Computed values

Compound; Symmetry; Functional; Mean energy of the longitudinal polar phonons [meV]
PbMoO4; I41/amd; r2SCAN; 33